Within r²SCAN+rVV10, WMoSe3S (space group P-6m2) (at 300 K) is found to have a lattice thermal conductivity of 46 W/(m K), an isotopically pure lattice thermal conductivity of 53 W/(m K), a lattice thermal conductivity in 100 nm grains of 17 W/(m K), a lattice thermal diffusivity of 25 mm²/s, an isochoric heat capacity of 1.87 MJ/(m³ K) and a heat capacity weighted anharmonic linewidth percent of frequency of 0.24.